monoclinic ZrPtS2Se2 (P2/m, No. 10) was studied in DFT (LDA), where its unit cell volume equals 124.9 Å³, its number of atoms in the cell equals 6 and its volume per atom equals 20.81 Å³.
Within r2SCAN+rVV10, tetragonal Sr3Fe2O5Cl2 (I4/mmm, No. 139) is found to have a unit cell volume of 365.5 Å³, a number of atoms in the cell of 24 and a volume per atom of 15.23 Å³.
Within DFT-PBEsol, orthorhombic Cd2SnSTeSe (Cmcm, No. 63) is found to have a unit cell volume of 582.6 Å³ and a number of formula units Z of 4.
Within DFT-r2SCAN, monoclinic Ag2MgF8 (C2/m, No. 12) is found to have a unit cell volume of 287.3 Å³ and a number of formula units Z of 2.
UAu2B2C (I4/mmm) was studied in DFT-r2SCAN, where its unit cell volume equals 168.0 Å³ and its number of formula units Z equals 2.
Ba2CaWO6 (I4/m) was studied in vdW-DF, where its unit cell volume (Z = 2) equals 314.5 Å³.
Pd2AuAg2In2 (C2/m) was studied in DFT-r2SCAN, where its unit cell volume equals 248.6 Å³ and its number of formula units Z equals 2.
orthorhombic ZnIn2SnP4 (Pmn2_1, No. 31) was studied in r2SCAN+rVV10, where its unit cell volume equals 382.2 Å³, its number of formula units Z equals 2 and its volume per atom equals 23.89 Å³.